formula  space group  method  result
orthorhombic Mo2O3(PO4)2  Pnma, no. 62  r²SCAN  electron density of states mass 5.1 m_e; effective density of conduction states at 300 K 2.9e+20 per cm³; distance to the next conduction band 0.00 eV; hole mass 11 m_e; hole density of states mass 13 m_e; effective density of valence states at 300 K 1.1e+21 per cm³
tetragonal Rb2AgAuBr6  I4/mmm, no. 139  r2SCAN+rVV10  electron density of states mass 1.9 m_e; effective density of conduction states at 300 K 6.6e+19 per cm³; distance to the next conduction band 2.85 eV; hole mass 0.33 m_e; hole density of states mass 0.93 m_e; effective density of valence states at 300 K 2.3e+19 per cm³
pyroxene SrCoGe2O6  -  r2SCAN+U  electron density of states mass 0.39 m_e; effective density of conduction states at 300 K 6.1e+18 per cm³; distance to the next conduction band of its spin 0.82 eV; hole mass 28 m_e; hole density of states mass 14 m_e; effective density of valence states at 300 K 1.3e+21 per cm³
VS2  R3m  r2SCAN+rVV10  electron density of states mass 8.7 m_e; effective density of conduction states at 300 K 6.5e+20 per cm³; distance to the next conduction band of its spin 0.59 eV; hole mass 1.1 m_e; hole density of states mass 1.2 m_e; effective density of valence states at 300 K 3.4e+19 per cm³
SrMgCoF6  P-31c  r2SCAN+U  electron density of states mass 30 m_e; effective density of conduction states at 300 K 4.2e+21 per cm³; distance to the next conduction band of its spin 0.00 eV; distance to the conduction bottom of the other spin 0.77 eV; hole density of states mass 28 m_e; effective density of valence states at 300 K 3.8e+21 per cm³
monoclinic Ag2Co2NpS6  C2/m, no. 12  r²SCAN  electron density of states mass 2.5 m_e; effective density of conduction states at 300 K 9.7e+19 per cm³; distance to the next conduction band of its spin 0.10 eV; distance to the conduction bottom of the other spin 0.00 eV; hole mass 1.4 m_e; hole density of states mass 1.6 m_e
monoclinic Tl3CrF6  P21/c, no. 14  r2SCAN+U  electron density of states mass 0.78 m_e; effective density of conduction states at 300 K 1.7e+19 per cm³; distance to the next conduction band of its spin 0.00 eV; distance to the conduction bottom of the other spin 0.14 eV; hole mass 5.6 m_e; hole density of states mass 4.5 m_e
SrZnS2  Pnma  r²SCAN  electron density of states mass 0.91 m_e; effective density of conduction states at 300 K 2.2e+19 per cm³; distance to the next conduction band 0.13 eV; hole mass 2.6 m_e; hole density of states mass 5.1 m_e; effective density of valence states at 300 K 2.9e+20 per cm³
Li2TeI6  R-3  r2SCAN+rVV10  electron density of states mass 8.7 m_e; effective density of conduction states at 300 K 6.5e+20 per cm³; distance to the next conduction band 0.00 eV; hole mass 1.8 m_e; hole density of states mass 6.0 m_e; effective density of valence states at 300 K 3.7e+20 per cm³
monoclinic ordered Rb1.5Na0.5NpTe3  C2/m, no. 12  r2SCAN+rVV10  electron density of states mass 14 m_e; effective density of conduction states at 300 K 1.3e+21 per cm³; distance to the next conduction band of its spin 0.04 eV; hole mass 8.5 m_e; hole density of states mass 7.9 m_e; effective density of valence states at 300 K 5.6e+20 per cm³
monoclinic C8H4N4S2  P21/c, no. 14  r2SCAN+rVV10  electron density of states mass 2.1 m_e; effective density of conduction states at 300 K 7.4e+19 per cm³; distance to the next conduction band 0.00 eV; hole mass 2.3 m_e; hole density of states mass 2.2 m_e; effective density of valence states at 300 K 8.3e+19 per cm³